Simulation summary

| Formula | Symmetry | System | Method | Result |
|---|---|---|---|---|
| ZrNbSe2Te2 | P-3m1 | constrained to the ZrTiSe2Te2 lattice | PBEsol+DMFT | electronic heat capacity coefficient γ 12.426 mJ/(mol K²) |
| C15 TaCo2 | Fd-3m | - | r2SCAN meta-GGA | vibrational entropy (50 K) 8.1 J/(mol K); vibrational entropy (100 K) 28.8 J/(mol K); vibrational entropy (200 K) 66.0 J/(mol K); vibrational entropy (298 K) 92.7 J/(mol K); vibrational entropy (600 K) 142.8 J/(mol K); vibrational entropy (1000 K) 180.6 J/(mol K) |
| RaLa2Mn2O7 | I4/mmm | - | r²SCAN+U | energy above hull 8 meV/atom; states at Fermi level 0.08 per eV per atom; unenhanced Sommerfeld coefficient 2.3 mJ/(mol K²); density 7.34 g/cm³; formation energy with spin-orbit coupling -2.971 eV/atom |
| Ba2CaWN4 | Fddd | - | r2SCAN meta-GGA | vibrational entropy (50 K) 29.6 J/(mol K); vibrational entropy (100 K) 80.8 J/(mol K); vibrational entropy (200 K) 163.2 J/(mol K); vibrational entropy (298 K) 224.0 J/(mol K); vibrational entropy (600 K) 347.2 J/(mol K); vibrational entropy (1000 K) 444.8 J/(mol K) |
| Co2Sn3Pb | Fmm2 | - | PBEsol+DMFT | electronic heat capacity coefficient γ 11.004 mJ/(mol K²) |
| PdSn5As4 | I4/mmm | - | r2SCAN meta-GGA | energy above hull 90 meV/atom; cohesive energy 3.26 eV/atom; states at Fermi level 0.42 per eV per atom; unenhanced Sommerfeld coefficient 9.9 mJ/(mol K²); density 7.22 g/cm³; formation energy with spin-orbit coupling -0.068 eV/atom |
| Sc3Au4Zn2 | Amm2 | - | r2SCAN meta-GGA | energy above hull 30 meV/atom; cohesive energy 3.90 eV/atom; states at Fermi level 0.69 per eV per atom; unenhanced Sommerfeld coefficient 14.58 mJ/(mol K²); density 10.58 g/cm³; formation energy with spin-orbit coupling -0.743 eV/atom |
| Na2Pa2ZrSe6 | C2/m | - | r²SCAN+rVV10 | energy above hull 68 meV/atom; cohesive energy 5.00 eV/atom; states at Fermi level 0.54 per eV per atom; unenhanced Sommerfeld coefficient 14.0 mJ/(mol K²); density 6.12 g/cm³; formation energy with spin-orbit coupling -1.533 eV/atom |